r2SCAN+rVV10 gives Cu₂ZrTeI₄ (I4, #79) a unit cell volume (16 atoms) of 493.0 Å³ and a volume per atom of 30.81 Å³.